Simulation summary

orthorhombic AgCuSe [Cmcm] by r²SCAN -> cell volume 251.3 Å³, number of formula units Z 4, volume per atom 20.94 Å³
triclinic Au12C21Si2Ti28 [P-1] by r²SCAN -> unit-cell volume 800.7 Å³, number of formula units Z 1
rhombohedral Cs2GeI6Sn [R3m] by PBEsol -> unit-cell volume (hexagonal axes) 2577 Å³, number of formula units Z 6
zinc-blende AsGa by GFN1-xTB (tight binding) -> cell volume 192.6 Å³, number of atoms in the cell 8, volume per atom 24.08 Å³
cubic perovskite O3PbTi by revPBE -> unit cell volume 63.64 Å³, number of formula units Z 1, volume per atom 12.73 Å³
hexagonal Ga4TaZr [P6/mmm] by r²SCAN+SOC -> conventional cell volume 100.0 Å³, number of formula units Z 1
orthorhombic ordered Hg0.5Zn0.5Se [Pna21] by HSE06 -> unit cell volume 417.5 Å³, number of atoms in the cell 16, volume per atom 26.09 Å³
trigonal CNZr2 [P-3m1] by r²SCAN -> unit cell volume 50.39 Å³, number of formula units Z 1
cubic I6MnRb2 [Fm-3m] by r²SCAN -> volume of the unit cell 1461 Å³, number of atoms in the cell 36
tetragonal Br4Fr4Rb [I4/m] by r²SCAN+rVV10 -> volume of the conventional unit cell 962.3 Å³, number of atoms in the cell 18, volume per atom 53.46 Å³
Cs2Ce(PO4)2 [P-3m1] by r²SCAN -> cell volume (13 atoms) 264.9 Å³
tetragonal O2Y [P42/mnm] by MACE-MPA-0 (machine-learned potential) -> cell volume (Z = 2) 99.06 Å³
monoclinic CrCu2Li2Te4 [C2/m] by PBEsol -> cell volume (Z = 2) 379.5 Å³
monoclinic I8PtTe [C2] by optB86b-vdW -> cell volume (Z = 2) 749.4 Å³
orthorhombic In2LaPdSi [Imm2] by LDA -> cell volume V 209.9 Å³, number of formula units Z 2
Na2ZnHfO4 [C2/m] by r²SCAN -> volume of the conventional unit cell (16 atoms) 184.3 Å³
atokite (Pd3Sn) by PBEsol -> volume of the unit cell (4 atoms) 62.77 Å³, volume per atom 15.69 Å³
triclinic Ba4Na2O24Sb2Sn7 [P-1] by r²SCAN -> unit cell volume (Z = 1) 600.6 Å³, volume per atom 15.40 Å³
tetragonal GaGePd2Sr [P4/nmm] by r²SCAN -> cell volume (10 atoms) 198.0 Å³
CaFeScO4 [P21/m] by r²SCAN+U -> unit cell volume 314.2 Å³, number of formula units Z 4, volume per atom 11.22 Å³
rhombohedral AgNO3 [R-3c] by r²SCAN -> volume of the conventional unit cell (hexagonal axes) 278.4 Å³, number of atoms in the cell 30
orthorhombic DyGeNi2 [Pnma] by PBE -> unit cell volume (16 atoms) 254.2 Å³, volume per atom 15.89 Å³
Tl5US5 [C2/m] by r²SCAN+rVV10 -> unit cell volume (Z = 2) 629.2 Å³, volume per atom 28.60 Å³
fluorite-type O2Sn [Fm-3m] by PBEsol -> volume of the unit cell 131.8 Å³, number of atoms in the cell 12